Simulation summary

Crystal & Symmetry & System & Functional & Remark & Result \\
\hline
Au4Ag5Pt2 & P2/m, monoclinic & - & r²SCAN & - & DOS at E_F 0.31 per eV per atom \\
Ag2CsSbSe4 & I222, orthorhombic & - & r²SCAN+rVV10 & - & convex hull distance ΔE_hull 44 meV atom⁻¹; cohesive energy 3.03 eV atom⁻¹; theoretical density 5.23 g/cc; DFT+SOC formation energy -0.439 eV atom⁻¹ \\
Au2MgO4 & I41/a, tetragonal & - & r²SCAN & - & theoretical density 9.66 g/cc; ΔE vs. competing phases -17 meV atom⁻¹; cohesive energy 3.81 eV atom⁻¹ \\
Fe2TlCsCl6 & C2/c, monoclinic & - & r²SCAN+U+rVV10 & - & largest magnetic moment from the spin density integrated over an atomic sphere 3.47 Bohr magnetons; energy difference E_non-AM − E_AM between the most stable non-altermagnetic and altermagnetic orders -0.4 meV per magnetic atom \\
Pt4B(01-12) surface & R-3m, rhombohedral & outermost layer 2 Pt, subsurface Pt2B & r²SCAN & - & perpendicular relaxation of the outermost platinum atoms away from the slab's central plane -0.16 Å \\
rhombohedral MoS2 (0001) covered by triclinic Nb2Se9 (010) & - & - & r²SCAN+rVV10 & - & work of interfacial separation 0.23 J m-2; shortest interatomic distance across the interface 3.27 Å; interfacial dipole -0.10 eV \\
MoTi4Ba5O15(110) surface & Cmmm, orthorhombic & outermost layer TiO2, subsurface BaO, TiO2, BaO, TiO2, BaO and MoO2 and, on the other side, outermost layer BaO, subsurface TiO2, BaO and MoO2 & r²SCAN & - & average surface formation energy 1.42 J m-2; average isotropic surface stress (positive = tensile) -0.2 N/m \\
ZnRu4Si3 & P-4m2, tetragonal & - & r²SCAN & - & K_0 259 GPa \\
indium tribromide & C2/m, monoclinic & - & r²SCAN + SOC & - & r2SCAN gap with SOC 3.01 eV \\
brannerite-type ZnV2O6 & C2/m & V vacancy, in the growth that favours it most & r²SCAN with HSE06 band edges & further charges may be stable & formation energy (E_F = E_g/2) 5.19 eV \\
SnZnTm & P63/mmc, hexagonal & - & GGA-PBEsol & - & volume 21.9 Å³ per atom \\
In2SrBa2As4 & C2/m, monoclinic & free carriers (electrons) & r²SCAN + SOC & The undoped crystal's own electrons and holes change the coefficient by 10 μV/K or more up to 10¹⁸ per cm³ at 600 K and up to 10¹⁹ at 900 K, and the second set's often at heavier doping and lower temperature too. Those values hang on the gap, and on giving electrons and holes the same relaxation time. r2SCAN usually makes a gap too narrow. HSE06 gives these bands a gap of 0.73 eV & (PF/τ)_max (300 K, abs(S) ≥ 100 μV/K) 9.5 ×10¹⁰ W/(m K² s) \\